Calculated properties

compound  symmetry  theory  remark  ΔE_H (RPBE) [eV]
La6CoPd2 (11-20)  #189  RPBE  -  -0.67
Cs12Au6Sn (100)  #204  RPBE  relaxed again to an a axis 7% longer than its try's  -0.11
NiIrSn3 (100)  #62  RPBE  -  -0.14
Ga2GeSe (110)  #122  RPBE  relaxed again to a volume 10% larger than its try's  0.31
Hf5N4 (10-110)  #166  RPBE  -  -0.684